DFT results

When Cs4BaP6O18 (P31c) is calculated with r2SCAN, the spontaneous polarization is 1.1 μC cm⁻², the ferroelectric switching barrier (upper bound) is 8.1 meV atom⁻¹, the upper limit on the depth of the polar energy well is 8.1 meV atom⁻¹, the upper limit of the intrinsic coercive field is 111 MV/cm and the total-energy difference E(nonpolar reference) − E(polar) is 8.1 meV atom⁻¹.
When orthorhombic CsBiNb2O7 (Pmc21, No. 26) is calculated with r2SCAN, the spontaneous polarization is 36.0 μC cm⁻², the ferroelectric switching barrier (upper bound) is 48.7 meV atom⁻¹, the upper limit on the depth of the polar energy well is 48.7 meV atom⁻¹, the upper limit of the intrinsic coercive field is 21.3 MV/cm and the total-energy difference E(nonpolar reference) − E(polar) is 48.7 meV atom⁻¹.
When α-Li4Zn(PO4)2 is calculated with r2SCAN, the spontaneous polarization is 0.0 μC cm⁻².
We ran r2SCAN+U on rhombohedral MgFe2SnO6 (R3, No. 146) and found that its spontaneous polarization is 98.9 μC cm⁻², its ferroelectric switching barrier (upper bound) is 177 meV atom⁻¹, its upper limit on the depth of the polar energy well is 53.0 meV atom⁻¹, its upper limit of the intrinsic coercive field is 98.9 MV/cm and its total-energy difference E(nonpolar reference) − E(polar) is 53.0 meV atom⁻¹.
We ran r2SCAN on orthorhombic LiSrTa2O6(OH) (Ama2, No. 40) and found that its spontaneous polarization is 38.6 μC cm⁻², its ferroelectric switching barrier (upper bound) is 48.2 meV atom⁻¹, its upper limit on the depth of the polar energy well is 48.2 meV atom⁻¹, its upper limit of the intrinsic coercive field is 24.3 MV/cm and its total-energy difference E(nonpolar reference) − E(polar) is 48.2 meV atom⁻¹.
We ran r2SCAN on orthorhombic Y2CrS4 (Pca21, No. 29) and found that its spontaneous polarization is 8.7 μC cm⁻², its ferroelectric switching barrier (upper bound) is 2.4 meV atom⁻¹, its upper limit on the depth of the polar energy well is 0.7 meV atom⁻¹, its upper limit of the intrinsic coercive field is 7.8 MV/cm and its total-energy difference E(nonpolar reference) − E(polar) is 0.7 meV atom⁻¹.
We ran r2SCAN+rVV10 on tetragonal Ba4SnS5 (I4, No. 79) and found that its spontaneous polarization is 13.1 μC cm⁻², its ferroelectric switching barrier (upper bound) is 22.3 meV atom⁻¹, its upper limit on the depth of the polar energy well is 22.3 meV atom⁻¹, its upper limit of the intrinsic coercive field is 14.4 MV/cm and its total-energy difference E(nonpolar reference) − E(polar) is 22.3 meV atom⁻¹.
Measurements on PbZr0.4Ti0.6O3 (alloy, P4mm) find a spontaneous polarisation of 65 μC/cm² (along c, from switching of epitaxial film, mostly c-axis oriented). When orthorhombic Pb5Zr2Ti3O15 (Pmm2, No. 25) is calculated with r2SCAN, the spontaneous polarization is 97.8 μC cm⁻², the ferroelectric switching barrier (upper bound) is 44.9 meV atom⁻¹, the upper limit on the depth of the polar energy well is 44.9 meV atom⁻¹, the upper limit of the intrinsic coercive field is 8.3 MV/cm and the total-energy difference E(nonpolar reference) − E(polar) is 44.9 meV atom⁻¹.
When monoclinic Rb2FeI4 (P21, No. 4) is calculated with r2SCAN+U+rVV10, the spontaneous polarization is 2.6 μC cm⁻² and the ferroelectric switching barrier (upper bound) is 0.7 meV atom⁻¹.
When orthorhombic Li2CdGeO4 (Pmn21, No. 31) is calculated with r2SCAN, the spontaneous polarization is 84.1 μC cm⁻², the ferroelectric switching barrier (upper bound) is 123 meV atom⁻¹, the upper limit on the depth of the polar energy well is 123 meV atom⁻¹, the upper limit of the intrinsic coercive field is 41.8 MV/cm and the total-energy difference E(nonpolar reference) − E(polar) is 123 meV atom⁻¹.